First-principles data

Task: estimate the HSE06 on a learned potential's paths result for Sr migration by the vacancy mechanism in SrNi(SO4)2 [R-3] (charge: 2, path: the easiest).
Answer: diffusion barrier 3.06 eV